ScTiPt2 in Pmma by r²SCAN → sizes of spin moments (with spin-orbit coupling, Ti) 0.31 μB
MgVI6 in R-3m by r2SCAN+U+rVV10 → sizes of spin moments (with spin-orbit coupling, V) 1.43 μB
Fr2KMo3F12 in R-3m by r2SCAN+U → sizes of spin moments (with spin-orbit coupling, Mo) 1.69 μB, net spin moment (with spin-orbit coupling) 3.00 μB per formula unit
Ba7Bi3N2 in Cmmm by r2SCAN+rVV10 → sizes of spin moments (with spin-orbit coupling, N) 0.29 μB
CsHgNiF6 in Imma by r2SCAN+U → sizes of spin moments (with spin-orbit coupling, Ni) 0.92 μB
K3Tl3OsO8 in C2/m by r²SCAN → sizes of spin moments (with spin-orbit coupling, Os) 0.86 μB
Mn6Rh5Pt in Immm by r²SCAN → sizes of spin moments (with spin-orbit coupling, Mn) 3.92 μB, sizes of spin moments (with spin-orbit coupling, Pt) 0.42 μB
CmTaO4 in C2/c by r²SCAN → sizes of spin moments (with spin-orbit coupling, Cm) 6.26 μB
CeCm2O6 in P-3m1 by r²SCAN → sizes of spin moments (with spin-orbit coupling, Cm) 5.65 μB, net spin moment (with spin-orbit coupling) 11.63 μB per formula unit
Y4NpN5 in I4/m by r²SCAN → sizes of spin moments (with spin-orbit coupling, Np) 2.49 μB
W2NCl8 in P-1 by r2SCAN+U+rVV10 → sizes of spin moments (with spin-orbit coupling, W) 0.25 μB, sizes of spin moments (with spin-orbit coupling, N) 0.22 μB, net spin moment (with spin-orbit coupling) 0.97 μB per formula unit
Cs2MnNp2S6 in C2/m by r2SCAN+rVV10 → sizes of spin moments (with spin-orbit coupling, Mn) 4.40 μB, sizes of spin moments (with spin-orbit coupling, Np) 2.75 μB